PBEsol predicts that TiSiC2 (P3m1) has a volume of the unit cell of 45.90 Å³ and a number of formula units Z of 1.
PBEsol gives the Fe-Co-Pt-Ni compound Fe$_5$Co$_3$PtNi (P4mm, tetragonal) a cell volume V of 114.8 Å³ and a number of atoms in the cell of 10.
r2SCAN+U+rVV10 gives the bismuth cobalt tin oxide Bi$_2$CoSnO$_6$ (R$\bar{3}$m, rhombohedral) a unit cell volume (hexagonal axes, 30 atoms) of 416.1 Å³.
PBEsol predicts that WZ GaAs has a unit cell volume of 92.06 Å³ and a number of formula units Z of 2.
r2SCAN predicts that the Ba-Mg-Ga compound BaMgGa$_3$ (I$\bar{4}$m2, tetragonal) has a cell volume V of 237.0 Å³ and a number of atoms in the cell of 10.
PBE predicts that ordered InP$_{0.25}$As$_{0.75}$ (P3m1, trigonal) has a unit cell volume of 229.8 Å³ and a number of atoms in the cell of 8.
r2SCAN gives the sodium chloride NaCl a unit cell volume (Z = 4) of 174.3 Å³.
PBEsol predicts that NiZn2O4 (Imma) has a volume of the conventional unit cell (28 atoms) of 282.5 Å³.